CHGNet 0.3.0 (machine-learned potential) predicts that B4 Co1 Mn1 in Pmm2 has a unit-cell volume of 46.76 Å³, a number of formula units Z of 1 and a volume per atom of 7.793 Å³.

r²SCAN gives Ge7 Y3 in C2/m a unit cell volume of 840.4 Å³ and a number of formula units Z of 4.

r2SCAN+D3(BJ) gives Mg1 Se2 Sr1 in P4/mmm a unit cell volume (4 atoms) of 103.6 Å³.

SevenNet-0 (machine-learned potential) predicts that Ag1 Cu1 Na2 O4 in Amm2 has a volume of the unit cell of 239.2 Å³, a number of formula units Z of 2 and a volume per atom of 14.95 Å³.

PET-OMat-S (machine-learned potential) gives Mn1 Ni2 Ta1 in I4/mmm a unit cell volume (8 atoms) of 100.7 Å³.

MACE-MPA-0 (machine-learned potential) predicts that Bi1 Cl12 K4 Nb1 in R3̄m has a unit cell volume (hexagonal axes, Z = 3) of 1819 Å³.

HSE06 predicts that Ge1 O6 Se2 in P2₁/c has a cell volume of 258.3 Å³ and a number of formula units Z of 2.

r2SCAN+rVV10 predicts that Ni2 Sc1 Zr2 in P4/mbm has a cell volume V (Z = 2) of 175.0 Å³ and a volume per atom of 17.50 Å³.

r²SCAN predicts that MgHfAl in P4/mmm has a cell volume V (Z = 2) of 118.6 Å³.

PET-OMat-S (machine-learned potential) gives Br2 Cl2 Cu1 Rb2 in Cmce a unit cell volume of 899.4 Å³ and a number of atoms in the cell of 28.

rev-vdW-DF2 predicts that Pt1 S2 Se2 Ta1 in Cm has a conventional cell volume of 247.4 Å³, a number of atoms in the cell of 12 and a volume per atom of 20.62 Å³.

MACE-MPA-0+D3(BJ) (machine-learned potential) predicts that Al1 In2 N5 Sc2 in C2/m has a unit-cell volume of 225.2 Å³ and a number of formula units Z of 2.

r²SCAN predicts that NiMn3Mo2N6 in R-3m has a unit-cell volume (hexagonal axes) of 342.7 Å³ and a number of atoms in the cell of 36.

PBEsol predicts that Bi1 K2 Sb1 Te4 in C2/m has a cell volume of 565.2 Å³, a number of formula units Z of 2 and a volume per atom of 35.33 Å³.

MACE-MPA-0+D3(BJ) (machine-learned potential) gives YLuO3 in R3c a volume of the conventional unit cell (hexagonal axes) of 418.5 Å³, a number of atoms in the cell of 30 and a volume per atom of 13.95 Å³.

PBEsol predicts that Bi1 Br1 Ca4 Te2 in P2 has a volume of the conventional unit cell of 497.5 Å³ and a number of formula units Z of 2.